Compound, Symmetry, System, Method, Remark, Defect formation enthalpy with the Fermi energy at midgap [eV]
Sr2In2O5, C2/m, "interstitial Sr, in the growth that favours it most", r²SCAN with HSE06 band edges, further charges may be stable, 1.68